Computed values

Q: What does PBEsol give for tetragonal AlW₈ (space group I4/mmm, No. 139)?
A: The cell volume is 280.2 Å³ and the number of formula units Z is 2.

Q: What does r²SCAN give for orthorhombic CaZn₂O₃ (space group Pnma, No. 62)?
A: The volume of the conventional unit cell is 304.1 Å³ and the number of formula units Z is 4.

Q: What does r²SCAN+rVV10 give for WCo3 (space group Pm-3m)?
A: The unit-cell volume is 44.92 Å³, the number of atoms in the cell is 4 and the volume per atom is 11.23 Å³.

Task: estimate the r²SCAN+SOC result for Ga5SbAs4 (space group I-4).
Answer: volume of the conventional unit cell (20 atoms) 477.4 Å³ and volume per atom 23.87 Å³

Task: estimate the HSE06 result for KAg2SbS3 (space group P-1).
Answer: unit cell volume 719.6 Å³ and number of atoms in the cell 28

Task: estimate the PBE result for tetragonal ordered Hf₀.₇₅Zr₀.₂₅O₂ (space group I-42m, No. 121).
Answer: unit cell volume (24 atoms) 271.3 Å³

Task: estimate the r²SCAN+U result for monoclinic titanium borate (TiBO₃) (space group C2/c, No. 15).
Answer: cell volume (Z = 4) 189.8 Å³ and volume per atom 9.490 Å³

Task: estimate the HSE06 result for cubic TiV₄W (space group F-43m, No. 216).
Answer: cell volume 337.6 Å³, number of formula units Z 4 and volume per atom 14.07 Å³

Q: What does non-SCC DFTB (tight binding) give for beta-cristobalite silicon dioxide (space group I-42d, No. 122)?
A: The conventional cell volume (12 atoms) is 168.9 Å³ and the volume per atom is 14.08 Å³.

Q: What does PBEsol give for AgCuZn2 (space group P4/mmm)?
A: The unit-cell volume (4 atoms) is 54.88 Å³ and the volume per atom is 13.72 Å³.

Task: estimate the r²SCAN result for tetragonal InGaO₂ (space group I4/mmm, No. 139).
Answer: volume of the conventional unit cell 438.7 Å³, number of formula units Z 8 and volume per atom 13.71 Å³

Q: What does MACE-MPA-0 (machine-learned potential) give for corundum V2O3 (space group R-3c) (remark: not the ground state)?
A: The unit cell volume (hexagonal axes, Z = 6) is 319.6 Å³.